DFT results

Compound	Symmetry	Functional	Remark	Result
FeRh5Cu2	I4/mmm	r²SCAN	-	average atomic basin volume of iron from Bader analysis 9.6 Å3; average atomic basin volume of rhodium from Bader analysis 14.7 Å3; average atomic basin volume of copper from Bader analysis 10.9 Å3
NaBiCoF6	P-31c	r2SCAN+U	-	convex hull distance ΔE_hull 43 meV atom⁻¹; volumetric mass density 5.25 g/cm^3; SOC-corrected formation energy -2.528 eV per atom
Tl2AgCuCl4	I-42m	r2SCAN+rVV10	-	in-plane (ab) electron effective mass 0.83 m_e; electron effective mass m_e* along the c direction 0.20 m_e
Cs2KNa3F6	C2	HSE06+BSE	-	binding energy of the lowest zero-momentum exciton 1.454 eV; optical gap (lowest bright exciton) 6.091 eV; refractive index at 589 nm including excitonic effects 1.524
SnC2O4	C2/c	r2SCAN+rVV10 shifted to the HSE06 gap	-	E_onset (direct absorption, α = 1/μm) 3.84 eV; computed optical absorption onset relative to E_g 0.02 eV; absorption coefficient at 589 nm from direct transitions 0.00 per μm; η_max of an ideal 0.5 μm thick solar cell (direct transitions only) 0.2 %
YPtCuSi2	I-4m2	r²SCAN	-	yttrium 4d density of states at the Fermi energy per eV per yttrium atom 0.47; platinum 5d density of states at the Fermi energy per eV per platinum atom 0.24; copper 3d density of states at the Fermi energy per eV per copper atom 0.13; silicon 3p density of states at the Fermi energy per eV per silicon atom 0.25
Sr2FeZnO6	Fm-3m	GGA-PBEsol	-	volume per atom 11.5 A^3/atom
MgHf4InN2	P-6m2	r²SCAN	-	number of interstitial electrons per formula unit 0.02
BaAg4Si2	Cmmm	r²SCAN	-	unscreened plasma energy of the conduction electrons 5.32 eV; minimum Drude plasma frequency over polarization directions 4.66 eV; position of the lowest plasmon resonance 9.80 eV; LSPR quality factor −ε′/ε″ (λ = 633 nm) 0.11; α_s (opaque sample) 42 %; VLT (10 nm film) 36 %
Au5In2Ge	P1	r²SCAN	-	real part ε_1 of the complex permittivity for 633 nm light -23; imaginary part of the dielectric function at 633 nm 20
Mg2Ga2Se3S2	P-3m1	r2SCAN+rVV10 shifted to the HSE06 gap	-	computed optical absorption onset relative to E_g 1.03 eV; E_onset (direct absorption, α = 10/μm) 3.50 eV; absorption coefficient at 589 nm from direct transitions 0.24 per μm; η_max of an ideal 0.5 μm thick solar cell (direct transitions only) 11.2 %
LuMnN	P4/nmm	r²SCAN	-	formation energy from the elements -1.30 eV per atom
Ti3V3Au2	R32	r²SCAN	-	logarithmic volume derivative of the magnetic moment 2.74; bulk modulus 145 GPa
Li6CdF12	R-3	r²SCAN	-	saturation magnetisation μ_0M_s 0.23 T; P(E_F) -100 %
CsAg3S2	C2/m	r2SCAN + spin-orbit coupling	The undoped crystal's own electrons and holes change the coefficient by 10 μV/K or more up to 10¹⁸ per cm³ at 600 K and up to 10¹⁹ at 900 K, and the second set's often at heavier doping and lower temperature too. Those values, of which some even have their sign reversed, hang on the gap, and on giving electrons and holes the same relaxation time. r2SCAN usually makes a gap too narrow. HSE06 gives these bands a gap of 1.31 eV	intrinsic electrical conductivity in the most conductive direction divided by the relaxation time at 600 K 0.0070 ×10¹⁸ per Ω m s; intrinsic electrical conductivity in the most conductive direction divided by the relaxation time at 900 K 0.12 ×10¹⁸ per Ω m s; undoped conductivity-to-relaxation-time ratio in the second most conductive principal direction at 600 K 0.0042 ×10¹⁸ per Ω m s; undoped conductivity-to-relaxation-time ratio in the second most conductive principal direction at 900 K 0.077 ×10¹⁸ per Ω m s; undoped electrical conductivity over relaxation time along the third principal axis at 600 K 0.0038 ×10¹⁸ per Ω m s; undoped electrical conductivity over relaxation time along the third principal axis at 900 K 0.069 ×10¹⁸ per Ω m s
CuZn2MnSe4	I-42m	r²SCAN	-	average atomic basin volume of copper from Bader analysis 14.9 Å3; average atomic basin volume of zinc from Bader analysis 14.6 Å3; average atomic basin volume of manganese from Bader analysis 14.7 Å3; average atomic basin volume of selenium from Bader analysis 30.3 Å3